Calculated properties

Cs4LiInSn3 (space group P1) was studied in r2SCAN, where its net magnetic moment μ equals 0.0 Bohr magnetons per atom.
Within r²SCAN + spin-orbit coupling, Sr4MgSi2N6 (space group Fddd) is found to have a spin-splitting energy ΔE (VB) of 0.00 meV, a spin-splitting coefficient α_VB of 0.00 eV Å, an energy separation of the spin-split conduction bands of 0.00 meV and a CB spin-splitting coefficient α of 0.00 eV Å.
A neutral Si monovacancy (VSi) in BaSiN₂ (space group No. 64) (Si-rich conditions) was studied in r2SCAN, where its E_form equals 8.8 eV.
C4H6CdO6 (space group P-1) was studied in r²SCAN+rVV10, where its elastic stiffness constant C11 equals 33.8 GPa, its elastic stiffness constant C12 equals 20.9 GPa, its elastic stiffness constant C13 equals 27.0 GPa, its elastic stiffness constant C22 equals 96.9 GPa, its elastic stiffness constant C23 equals 46.8 GPa and its elastic stiffness constant C33 equals 90.6 GPa.
Ga₃MnZr₄ (space group No. 25) was studied in r2SCAN, where its elastic stiffness constant C11 equals 145 GPa, its elastic stiffness constant C12 equals 103 GPa, its elastic stiffness constant C13 equals 64.3 GPa, its elastic stiffness constant C22 equals 181 GPa, its elastic stiffness constant C23 equals 54.0 GPa and its elastic stiffness constant C33 equals 235 GPa.
Within r²SCAN+U, BaFe₂Se₄O₁₂ (space group No. 13) is found to have a modulus of elasticity in shear of 25.6 GPa, a modulus of elasticity in tension of 66.1 GPa, a Poisson ratio (ν) of 0.29, a mass density of 4.45 g/cm3, a hydrostatic bulk modulus of 52.5 GPa and a Ranganathan–Ostoja-Starzewski anisotropy index of 0.50.
Within r2SCAN, CuBaTeF (space group No. 129) is found to have an energy above the convex hull of 0.0 meV atom⁻¹, a cohesion energy of 4.41 eV atom⁻¹, a mass density of 6.27 g/cm3 and a formation energy with SOC of -2.135 eV atom⁻¹.
Sn2Se3 (space group Pnma) was studied in r²SCAN+rVV10, where its energy above the convex hull equals 6 meV atom⁻¹, its cohesion energy equals 3.46 eV atom⁻¹, its mass density equals 5.84 g/cm3 and its formation energy with SOC equals -0.445 eV atom⁻¹.
Within r²SCAN+rVV10, NaICl₆ (space group No. 15) is found to have a theoretical E_g of 2.3 eV.
Within r²SCAN+rVV10, K₃O₂Br (space group No. 123) is found to have a modulus of elasticity in shear of 14 GPa and a modulus of elasticity in tension of 36 GPa.
Within r²SCAN+rVV10, Fr2AcAgCl6 (space group Fm-3m) is found to have an electric field gradient V_zz at Fr of 0.00 ×10²¹ V/m², an electric field gradient V_zz at Ag of 0.00 ×10²¹ V/m², an electric field gradient V_zz at Ac of 0.00 ×10²¹ V/m², an electric field gradient V_zz at Cl of 3.40 ×10²¹ V/m², a η_Q(Cl) of 0.00 and a magnitude of C_Q(Cl) of 6.71 MHz.
Within r2SCAN, Pt₂Pd₁₀La (space group No. 69) is found to have a DOS at the Fermi level (SOC included) of 1.08 per eV per atom.
Within r2SCAN, RhRu₂YB (space group No. 123) is found to have an average atomic basin volume of yttrium from Bader analysis of 13.2 Å³, an average atomic basin volume of ruthenium from Bader analysis of 17.6 Å³, an average atomic basin volume of rhodium from Bader analysis of 17.6 Å³ and an average atomic basin volume of boron from Bader analysis of 6.8 Å³.
Within r2SCAN, Y2Co3CuGe4 (space group P-4m2) is found to have an E_form of -0.5 eV atom⁻¹.
Within r2SCAN, BaCu2S2 (space group I4/mmm) is found to have an energy above the convex hull of 19 meV atom⁻¹, a cohesion energy of 4.26 eV atom⁻¹ and a mass density of 5.71 g/cm3.
Within r2SCAN, CuHfGeAs (space group No. 129) is found to have an elastic stiffness constant C11 of 246 GPa, an elastic stiffness constant C12 of 79.8 GPa, an elastic stiffness constant C13 of 85.7 GPa, an elastic stiffness constant C33 of 182 GPa, an elastic stiffness constant C44 of 71.2 GPa and an elastic stiffness constant C66 of 97.1 GPa.